WNbSiGe in Pmm2; r2SCAN; conventional cell volume (Z = 2) 127.1 Å³
Ba3OSeS in P21/m; r²SCAN+rVV10; conventional cell volume 404.3 Å³; number of atoms in the cell 12
CaCoRuGe2 in I-4m2; PBEsol; conventional cell volume (Z = 2) 167.7 Å³; volume per atom 16.77 Å³
6R-TaS2 in R3m; PBE+D3(BJ); conventional cell volume (hexagonal axes, Z = 6) 332.3 Å³
SrHfO3 in R-3c; LDA; conventional cell volume (hexagonal axes) 394.1 Å³; number of formula units Z 6; volume per atom 13.14 Å³
RbCrSe2 in I-4m2; SevenNet-0 (machine-learned potential) (remark: doubtful: it relaxed to a cell whose proportions differ from the given one's by over 8%); conventional cell volume (Z = 2) 236.0 Å³; volume per atom 29.50 Å³
Ga4Se3S in P3m1; PBE+D3(BJ); conventional cell volume 191.1 Å³; number of atoms in the cell 8
C9H11AlN2 in C2/m; r²SCAN+rVV10; conventional cell volume 885.0 Å³; number of atoms in the cell 92; volume per atom 9.620 Å³
Sc3RhAl3Si2 in P-62m; r2SCAN; conventional cell volume 152.6 Å³; number of atoms in the cell 9; volume per atom 16.96 Å³
Ta4C3Si in Pmm2; HSE06; conventional cell volume 102.8 Å³; number of atoms in the cell 8
ScZr2Al in P4/mmm; HSE06; conventional cell volume (Z = 1) 84.01 Å³; volume per atom 21.00 Å³
La2PSb in P4/mmm; r²SCAN+rVV10; conventional cell volume 125.6 Å³; number of formula units Z 1; volume per atom 31.39 Å³
YbAgGe in P-62m; r2SCAN; conventional cell volume (Z = 3) 185.5 Å³; volume per atom 20.61 Å³
α-quartz-type GaAsO4; HSE06+D3; conventional cell volume 243.7 Å³; number of atoms in the cell 18
ZnIn2GeP4 in I-42m; HSE06; conventional cell volume 365.4 Å³; number of formula units Z 2
CoTaSe2 in P21/c; r²SCAN+rVV10; conventional cell volume (16 atoms) 311.0 Å³